DFT results

zinc blende beryllium sulphide, N-on-S substitution (NS), at the allowed chemical potentials that minimize its formation energy
functional: r2SCAN with HSE06 band edges
remark: further charges may be stable
formation energy with Fermi level at valence band top (charge +1): 2.94 eV
formation energy with Fermi level at valence band top (charge 0): 2.55 eV
formation energy with Fermi level at valence band top (charge -1): 3.15 eV

Ba$_3$Sb$_2$O in Pbam, no. 55, C-on-O substitution (CO), at the allowed chemical potentials that minimize its formation energy
functional: r2SCAN+rVV10 with HSE06 band edges
remark: further charges may be stable
formation energy with Fermi level at valence band top (charge -1): 4.95 eV
formation energy with Fermi level at valence band top (charge -2): 6.55 eV

HgCd2O3 in R-3m, interstitial Cd, in equilibrium with the phases into which the crystal would decompose
functional: r2SCAN with HSE06 band edges
remark: further charges may be stable
formation energy with Fermi level at valence band top (charge 0): 3.81 eV

Cs$_5$BiMo$_4$O$_{16}$ in C2/c, no. 15, vacancy on the Bi sublattice (VBi), at the allowed chemical potentials that minimize its formation energy
functional: r2SCAN with HSE06 band edges
remark: further charges may be stable
formation energy with Fermi level at valence band top (charge +1): 2.38 eV
formation energy with Fermi level at valence band top (charge 0): 4.14 eV
formation energy with Fermi level at valence band top (charge -1): 6.04 eV
formation energy with Fermi level at valence band top (charge -2): 8.00 eV
formation energy with Fermi level at valence band top (charge -3): 9.98 eV

MoTeO6 in R-3, interstitial O, in equilibrium with the phases into which the crystal would decompose
functional: r2SCAN with HSE06 band edges
formation energy with Fermi level at valence band top (charge +4): -2.37 eV
formation energy with Fermi level at valence band top (charge +3): -1.73 eV
formation energy with Fermi level at valence band top (charge +2): -0.91 eV
formation energy with Fermi level at valence band top (charge +1): 0.55 eV
formation energy with Fermi level at valence band top (charge 0): 2.67 eV
formation energy with Fermi level at valence band top (charge -1): 6.25 eV

SrIn2Se4 in Fddd, Nd on Sr's site, site 8a at 0.12 0.12 0.12, in the growth that favours it most
functional: r2SCAN+rVV10 with HSE06 band edges
remark: further charges may be stable
formation energy with Fermi level at valence band top (charge +1): -1.24 eV
formation energy with Fermi level at valence band top (charge -1): 4.14 eV

AgCdAlTe$_3$ in Cm, no. 8, In-on-Cd substitution (InCd), at the allowed chemical potentials that minimize its formation energy
functional: r2SCAN+rVV10 with HSE06 band edges
formation energy with Fermi level at valence band top (charge +1): -0.15 eV
formation energy with Fermi level at valence band top (charge -1): 2.20 eV

Lu2O2(O2) in C2/m, F on O's site, site 4i at 0.15 0 0.85, in equilibrium with the phases into which the crystal would decompose
functional: r2SCAN with HSE06 band edges
formation energy with Fermi level at valence band top (charge +1): -0.49 eV
formation energy with Fermi level at valence band top (charge 0): 1.90 eV
formation energy with Fermi level at valence band top (charge -1): 3.21 eV